First-principles data

Calculations on ScCoB2 (Pnma) with DFT-r2SCAN yield a volume of the conventional unit cell of 160.3 Å³, a number of formula units Z of 4 and a volume per atom of 10.02 Å³.
Calculations on Fe2Ni3Pd4 (C2/m) with EAM (force field) yield a volume of the unit cell of 234.3 Å³ and a number of formula units Z of 2.
With r²SCAN+rVV10, we obtain for BaLaGaO4 (P212121) a volume of the conventional unit cell (28 atoms) of 425.9 Å³.
With DFT-r2SCAN, we obtain for Mn4Cr3Ru (Pmmm) (remark: doubtful) a unit cell volume of 110.8 Å³ and a number of atoms in the cell of 8.
With DFT-r2SCAN, we obtain for SrCaTl16 (P4/mmm) a cell volume of 533.5 Å³ and a number of atoms in the cell of 18.
Calculations on Ru4GeSn (P-6) with DFT-PBE yield a unit-cell volume (18 atoms) of 283.4 Å³ and a volume per atom of 15.75 Å³.
With DFT-r2SCAN, we obtain for La6RuAu2O (P21/c) a unit cell volume (Z = 2) of 556.2 Å³.
With rVV10, we obtain for YNi6P4 (P-6m2) a unit cell volume of 140.3 Å³ and a number of formula units Z of 1.
Calculations on TaV3Sn4 (Amm2) with PET-OMat-S (machine-learned potential) yield a unit cell volume of 327.5 Å³, a number of atoms in the cell of 16 and a volume per atom of 20.47 Å³.
With DFT-r2SCAN, we obtain for La4As2SbP (P4/mmm) a volume of the unit cell of 246.0 Å³ and a number of formula units Z of 1.
Calculations on CsRb2BN2 (P63/mmc) with r²SCAN+rVV10 yield a volume of the conventional unit cell of 298.8 Å³, a number of atoms in the cell of 12 and a volume per atom of 24.90 Å³.
Calculations on SrRu2SiGe (I4mm) with DFT-PBEsol (remark: doubtful: it relaxed to a cell whose proportions differ from the given one's by over 8%) yield a unit-cell volume (10 atoms) of 182.1 Å³.